Simulation summary

hexagonal tungstia (No. 175) by DFT (PBEsol) => unit-cell volume 342.5 Å³, number of atoms in the cell 24
rhombohedral Y₃Pd₈Au (No. 160) by r2SCAN meta-GGA => unit-cell volume (hexagonal axes, 36 atoms) 653.4 Å³